| crystal | symmetry | case | functional | remark | result |
|---|---|---|---|---|---|
| In$_2$Al$_2$NAsSb$_2$ | Fmm2 | - | DFT-LDA | - | volume 23.6 Å³/atom |
| AlGa$_7$As$_8$ | F$\bar{4}$3m | - | r²SCAN | - | formation energy from the elements -0.47 eV atom⁻¹ |
| AlCu$_3$ | I4/mmm | - | GGA-PBEsol | - | volume 12.0 Å³/atom |
| Sn$_2$Cr | I4/mmm | - | DFT-LDA | - | average DOS within approximately ±0.4 eV of the Fermi level 0.682 states/eV per atom |
| Rh$_3$TbB$_2$ | P6/mmm | - | r²SCAN | - | volume 13.1 Å³/atom |
| Bi$_2$AuY$_6$ | P$\bar{6}$2m | - | r²SCAN+rVV10 | - | electric field gradient V$_{zz}$ at Bi -4.05 ×10²¹ V/m²; Bi-site field-gradient asymmetry parameter 0.00; magnitude of the Bi quadrupole coupling constant 41.3 MHz; frequency of the uppermost Bi NQR line 6.89 MHz |
| (10$\bar{1}$1) MgSc$_2$O surface | R$\bar{3}$m | top layer half a layer of Mg, then Sc | r²SCAN | - | vacuum work function 3.37 eV |
| NiAs-type RhTe(10$\bar{1}$0)/cubic SrTiO$_3$(110) | - | - | r²SCAN+rVV10 | - | shortest distance across the interface 3.20 Å; interfacial dipole -0.61 eV |
| claudetite II (arsenious oxide) | P2$_1$/c | conduction-band electrons | HSE06 + spin-orbit coupling | - | (PF/τ)_max (300 K, abs(S) ≥ 100 μV/K) 10 ×10¹⁰ W/(m K² s) |
| ZnPd$_2$MgLa | I$\bar{4}$m2 | - | GGA-PBEsol | - | volume 19.7 Å³/atom |
| Mg$_2$Sr$_2$SeS$_3$ | Pmm2 | - | GGA-PBEsol | - | K$_0$ 53 GPa |
| L12 Co$_3$Ti | - | -1.2% (111) biaxial strain | r²SCAN | doubtful | average DOS within approximately ±0.2 eV of the Fermi level 0.811 states/eV per atom; average electron speed at the Fermi level 2.859 10⁵ m/s; DOS spin polarization near E$_F$ -92.08 %; largest on-site spin moment 1.267 μB; strain energy 4.709 meV per atom; average in-plane stress (σ$_{xx}$ + σ$_{yy}$)/2 (tensile > 0) -5.640 GPa |